{"compound": "Ca2SiO4", "space_group": "C2/c", "method": "rigid-ion Morse (force field)", "remark": "doubtful: it relaxed to a cell whose proportions differ from the given one's by over 8%", "unit cell volume (Z = 4) [Å³]": 371.1, "volume per atom [Å³]": 13.25}
{"compound": "ZrSiC2", "space_group": "P3m1", "method": "PET-OMat-S+D3(BJ) (machine-learned potential)", "unit cell volume (8 atoms) [Å³]": 105.3}
{"compound": "SnGe", "space_group": "Pmma", "method": "DFT (r2SCAN)", "unit cell volume [Å³]": 115.4, "number of formula units Z": 2, "volume per atom [Å³]": 28.85}
{"compound": "KCoO2", "space_group": "P63/mmc", "method": "DFT (r2SCAN)", "unit cell volume [Å³]": 88.13, "number of atoms in the cell": 8}
{"compound": "Ra2CaSeO6", "space_group": "Fm-3m", "method": "PET-MAD-S 1.6 (machine-learned potential)", "unit cell volume [Å³]": 572.6, "number of formula units Z": 4}
{"compound": "HfGe", "space_group": "Cmcm", "method": "DFT-PBEsol", "unit cell volume [Å³]": 142.1, "number of formula units Z": 4}
{"compound": "wurtzite ZnSe", "space_group": "P63mc", "method": "DFT-PBE", "unit cell volume [Å³]": 94.64, "number of formula units Z": 2}
{"compound": "HgAsP", "space_group": "R3m", "method": "DFT (r2SCAN)", "unit cell volume (hexagonal axes) [Å³]": 234.9, "number of formula units Z": 3}
{"compound": "LiInSe2", "space_group": "R-3m", "method": "DFT (r2SCAN)", "unit cell volume (hexagonal axes) [Å³]": 260.5, "number of atoms in the cell": 12}
{"compound": "CdAlSbS", "space_group": "R3m", "method": "DFT-PBEsol", "unit cell volume (hexagonal axes, 12 atoms) [Å³]": 321.8}
{"compound": "Ga2GeO5", "space_group": "P2/m", "method": "DFT (r2SCAN)", "unit cell volume [Å³]": 592.8, "number of atoms in the cell": 48, "volume per atom [Å³]": 12.35}
{"compound": "Sb8O8BrCl3F4", "space_group": "P1", "method": "r²SCAN+rVV10", "unit cell volume [Å³]": 461.0, "number of formula units Z": 1, "volume per atom [Å³]": 19.21}